First-principles data

palmierite-type V2Ba3O8 by rev-vdW-DF2 → unit cell volume (hexagonal axes, Z = 3) 616.2 Å³